Calculated properties

## SrCa$_{2}$CuF$_{8}$ (space group P$\bar{1}$, No. 2)
r2SCAN+U results
magnetic moment per atom: 0.08 μ_B/atom

## Sr$_{3}$Ag$_{2}$Au (space group Cmmm, No. 65)
r²SCAN results
interband part of Im ε(ω) at a photon energy of 3 eV: 5.2
interband part of Im ε(ω) at a photon energy of 5 eV: 4.4

## Y2MgNi3Ge4 (space group P-4m2)
r²SCAN results
optical absorption per unit volume of a small spherical particle in water between 400 and 700 nm: 17 μm²/μm³
optical absorption per unit volume of a small spherical particle in water between 700 and 1350 nm: 7.8 μm²/μm³

## La$_{8}$GeP$_{5}$ (space group I$\bar{4}$, No. 82)
r2SCAN+rVV10 results
bulk modulus: 68.2 GPa

## Y$_{2}$MgCo$_{2}$ (space group Immm, No. 71)
r²SCAN results
electric field gradient V$_{zz}$ at Co: 1.57 ×10²¹ V/m²
EFG asymmetry (Co): 0.55
magnitude of e²qQ/h at the Co site: 15.9 MHz
highest NQR transition frequency for Co: 3.30 MHz

## Sr$_{2}$LuNbO$_{6}$ (space group C2/m, No. 12)
HSE06 results
volume: 13.8 Å3/atom

## Ca$_{4}$Mn$_{2}$O$_{7}$ (space group Cmce, No. 64), absolute temperature 300 K
r2SCAN+U results
3rd-order/2nd-order force ratio in percent for thermal displacements with classical statistics: 15
100 × τ$_{4ph}$⁻¹/τ$_{total}$⁻¹ for heat-carrying modes: 15
percentage of lattice thermal conductivity from wave-like tunnelling: 24

## TaNbMo8 (space group Cmmm), +1% biaxial strain in the (001) plane
r²SCAN results
volume: 16.2 Å3/atom